Compound, Space group, Case, Theory, Remark, Result
strontium iridium tin antimonide Sr2Ir4Sn3Sb, "P-4m2, tetragonal", -, r2SCAN, -, bare Drude plasma energy 3.42 eV; minimum unscreened ħω_p over polarizations 2.01 eV; energy of the lowest plasmon mode 13.49 eV; plasmonic quality factor −ε1/ε2 at 633 nm 0.53; αs (opaque sample) 41 %; visible light transmission (VLT) through a 10 nm film 35 %
SrCaPtAl intermetallic, "R3m, rhombohedral", "(11-20) slab, film thickness 10.8 Å", HSE06, -, work function Φ 3.05 eV
ZrVO4, P21/c, -, r2SCAN+U, -, formation energy relative to the convex hull 92 meV/atom; density 5.05 g/cm³
cubic CeO2, -, hole trapped by its own lattice distortion, r2SCAN, -, trapping energy E_trap 0.09 eV; trap level above the valence band edge 0.76 eV; lattice distortion energy 0.67 eV; hopping barrier 0.03 eV
ruthenium iridium oxide Ru3IrO8, "Immm, orthorhombic", temp. 300 K, r2SCAN, -, frequency ω at which the normalized cumulative κL reaches 50% 91 cm-1; frequency ω at which the normalized cumulative κL reaches 90% 211 cm-1
TiCuAl2 intermetallic, "P4mm, tetragonal", -, PET-OMat-S (machine-learned potential), -, stiffness matrix element C44 95.73 GPa; Poisson's ratio from the Hill-averaged bulk and shear moduli 0.308; longitudinal wave velocity of the polycrystalline aggregate 6.203 km s⁻¹; vt (polycrystal) 3.267 km s⁻¹; θD from elastic constants 441.0 K
Al3BNP3, "Cm, monoclinic", at p = 4 GPa, r2SCAN, -, minimum optical phonon frequency ω_min at the Γ point (imaginary modes negative) 113.6 cm-1
barium palladium boride Ba3Pd7B2, "R-3m, rhombohedral", -, r2SCAN, -, mean Ba Bader volume 23.3 Å3; mean Pd Bader volume 19.9 Å3; mean B Bader volume 7.8 Å3
Rb2CaP2O6, "R-3m, rhombohedral", -, r2SCAN, -, electron effective mass in the ab plane 0.55 m_e; electron effective mass along c 0.59 m_e
lead titanium oxide PbTi2O6, "C2/m, monoclinic", "fluorine-on-oxygen substitution, 4i site, fractional coordinates 0.35, 0, 0.89, in equilibrium with the competing phases the host would decompose into", r2SCAN with HSE06 band edges, -, charge-state +1 formation energy (EF at the VB maximum) -1.61 eV; charge-state 0 formation energy (EF at the VB maximum) 0.61 eV
VIr2Ga, Fm-3m, -, rSCAN, -, volume 14.0 Å³ per atom
BaMo0.5Nb0.5O3, "Pm-3m, cubic", statistically disordered mixed crystal, r2SCAN+U, -, mean nearest-neighbor Mo–O bond distance 2.10 Å; mean nearest-neighbor Nb–O bond distance 2.01 Å
Ca2PtH4, I4/mmm, -, PET-OMAD-S (machine-learned potential), without LO-TO splitting, highest optical phonon frequency at Γ 2009 cm-1
YScO3, P63cm, Mg on Sc's site, HSE06, -, transition level (1+/1−) above Ev 0.81 eV; transition level (1+/1−) below Ec 4.06 eV
Ba(AsF6)2, P-1, -, r2SCAN+rVV10, -, 5p-projected electron count per Ba site in the occupied bands 6.0; VBM-referenced center of mass of the occupied Ba 5p partial DOS -8.49 eV; 4s-projected electron count per As site in the occupied bands 0.6; VBM-referenced center of mass of the occupied As 4s partial DOS -8.29 eV; 4p-projected electron count per As site in the occupied bands 0.9; VBM-referenced center of mass of the occupied As 4p partial DOS -4.52 eV
ordered CuAlTe1.5Se0.5, "C2, monoclinic", -, r2SCAN and r2SCAN+rVV10, signs depend on the cell's orientation, r43 (electronic contribution) -1.14 pm/V; r32 (electronic contribution) -1.15 pm/V; r63 (electronic contribution) -1.06 pm/V; r52 (electronic contribution) -1.05 pm/V; r41 (electronic contribution) -1.06 pm/V; r12 (electronic contribution) 0.70 pm/V
HoClF2, "P42/mnm, tetragonal", -, r2SCAN+rVV10, -, density 4.84 g/cm³; energy above the convex hull of competing phases 94 meV/atom
scandium platinum phosphide ScPtP, "Pnma, orthorhombic", "(210) slab, terminated by P over Sc", r2SCAN, -, out-of-plane displacement of outer phosphorus atoms (positive away from the slab centre) 0.07 Å
a-Hf19.6Si9.4Al5.9O61.1N3.9, -, -, r2SCAN+rVV10, a learned potential made the glass, density 6.67 g/cm³
Cu2CdSnSeS3, Cm, -, HSE06 with independent particles, -, HSE06 high-frequency dielectric constant in the independent-particle approximation 6.94; linear absorption coefficient at a wavelength of 248 nm from HSE06 hybrid-functional bands 56.49 per μm
cubic RuSi(110)/tetragonal Ga2AsP(100) [zincblende (110)] stack, -, -, r2SCAN+rVV10, -, interface separation energy 2.13 J/m^2; shortest interfacial contact distance 2.12 Å; interface dipole barrier 0.46 eV
Cs2AgCmI6, Fm-3m, -, r2SCAN+rVV10, -, splitting between the top valence band and the next same-spin band 0.01 eV
PbF4, I4/mmm, -, HSE06, -, electronic part of the relative permittivity (εel) 2.65; RI 1.63; linear birefringence 0.008; reflectivity below the band gap 0.057; electronic dipole polarizability 5.98 Å³ per formula unit
hafnium molybdenum platinum silicide HfMoPt4Si6, "Pm, monoclinic", -, HSE06, -, electronic density of states near the Fermi level (within about 0.4 eV) 0.216 states/eV per atom